Computed values

tetragonal Ac1 Pd2 [I4_1/amd, no. 141]
functional: DFT (r2SCAN)
net magnetic moment: 0.00 μB per formula unit

cubic Ca1 Li1 N1 [F-43m, no. 216]
functional: r2SCAN+rVV10
net magnetic moment: 0.00 μB/formula unit

trigonal Si2 Ti2 Y1 [P-3m1, no. 164]
functional: DFT (PBE)
remark: another spin order may be lower
total spin moment per formula unit: 1.59 μB

LiLu2Pd [Fm-3m]
functional: DFT (r2SCAN)
magnetic moment per formula unit: 0.00 μB

tetragonal Ge1 Pt3 [I4/mcm, no. 140]
functional: DFT (PBEsol)
total spin moment: 0.00 μB/formula unit

BaY2S4 [Cmcm]
functional: DFT (r2SCAN)
net moment per formula unit: 0.00 μB

antiperovskite Mn3AlN
functional: revPBE
remark: other calculations of this phase find no net moment
net magnetisation: 2.78 μB per formula unit

chalcopyrite LiGaSe2
functional: rev-vdW-DF2
total spin moment per formula unit: 0.00 μB